Simulation summary

Q: What does DFT (r2SCAN) give for Sc₆Sb₅Te (C2/m, no. 12)?
A: The unit cell volume is 610.3 Å³ and the number of formula units Z is 2.

Q: What does hybrid DFT (HSE06) give for ZrCo₄Sn (F4̄3m, no. 216)?
A: The conventional cell volume (Z = 4) is 353.2 Å³.

Task: estimate the DFT (r2SCAN) result for Ti3N2 (I4/mmm).
Answer: unit cell volume 111.9 Å³ and number of atoms in the cell 10

Q: What does MACE-MPA-0 (machine-learned potential) give for Sr₂GaSbP (P2₁/m, no. 11)?
A: The volume of the conventional unit cell is 304.6 Å³ and the number of formula units Z is 2.

Task: estimate the r2SCAN+rVV10 result for RaNbO₃ (Pm3̄m, no. 221).
Answer: unit cell volume (5 atoms) 70.55 Å³

Task: estimate the MACE-MPA-0+D3(BJ) (machine-learned potential) result for CdAlAsO (Pca2₁, no. 29).
Answer: unit cell volume (Z = 4) 300.6 Å³

Q: What does SevenNet-l3i5 (machine-learned potential) give for lithium metatantalate (LiTaO₃) (R3̄c, no. 167)?
A: The unit cell volume (hexagonal axes) is 329.7 Å³, the number of formula units Z is 6 and the volume per atom is 10.99 Å³.

Task: estimate the SevenNet-l3i5 (machine-learned potential) result for Y₂STeH₂ (P3̄m1, no. 164).
Answer: conventional cell volume 105.5 Å³ and number of formula units Z 1

Task: estimate the DFT (r2SCAN) result for Cs₁₀Cu₉Br₆Cl₁₄ (P1̄, no. 2).
Answer: conventional cell volume (39 atoms) 1399 Å³

Q: What does vdW-DF give for B₂Te₃ (R3̄c, no. 167)?
A: The cell volume V (hexagonal axes, Z = 6) is 939.9 Å³.

Task: estimate the PBE+D3(BJ) result for hafnium(IV) chloride (HfCl₄) (P2/c, no. 13).
Answer: volume of the conventional unit cell (Z = 2) 272.8 Å³

Q: What does DFT (PBEsol) give for CdHgS₂ (P3m1, no. 156)?
A: The unit-cell volume is 201.4 Å³ and the number of formula units Z is 2.

Task: estimate the SG4 result for YPd2Sn2 (P4/nmm).
Answer: cell volume V 211.2 Å³ and number of atoms in the cell 10

Task: estimate the PET-OMat-S (machine-learned potential) result for cobalt monoselenide (CoSe) (P6₃/mmc, no. 194).
Answer: volume of the conventional unit cell 58.97 Å³ and number of atoms in the cell 4

Task: estimate the revTPSS result for zirconium titanate (ZrTiO₄) (P4̄m2, no. 115).
Answer: cell volume V 63.60 Å³ and number of atoms in the cell 6

Q: What does LAK give for palladium monoselenide (PdSe) (P6₃/mmc, no. 194)?
A: The volume of the conventional unit cell is 78.73 Å³ and the number of formula units Z is 2.